DFT results

Compound & Space group & Theory & Result & experimental value \\
\hline
ZrZn$_3$ & P6$_3$/mmc & r²SCAN & E above hull 0.0 meV atom⁻¹; cohesive energy of the solid 2.85 eV per atom; total DOS at the Fermi energy 0.42 per eV per atom; bare Sommerfeld coefficient 4.00 mJ/(mol K²); D$_{calc}$ 7.45 g cm⁻³ & - \\
NiCoPd$_2$Te$_6$ & R3 & r²SCAN & E above hull 82 meV atom⁻¹; cohesive energy of the solid 3.31 eV per atom; total DOS at the Fermi energy 0.55 per eV per atom; bare Sommerfeld coefficient 13.0 mJ/(mol K²); D$_{calc}$ 7.81 g cm⁻³; spin-orbit-corrected formation energy per atom -0.191 eV per atom & - \\
CaAl$_4$ & I4/mmm & r²SCAN & E above hull 1 meV atom⁻¹; cohesive energy of the solid 3.51 eV per atom; total DOS at the Fermi energy 0.28 per eV per atom; bare Sommerfeld coefficient 3.30 mJ/(mol K²); D$_{calc}$ 2.34 g cm⁻³ & CaAl4 (phase not stated): density = 2.33 g/cm³ (X-ray density) \\
Ti$_2$CoNi$_9$ & P4/mmm & r²SCAN & E above hull 36 meV atom⁻¹; cohesive energy of the solid 4.94 eV per atom; total DOS at the Fermi energy 0.77 per eV per atom; bare Sommerfeld coefficient 22.0 mJ/(mol K²); D$_{calc}$ 8.46 g cm⁻³ & - \\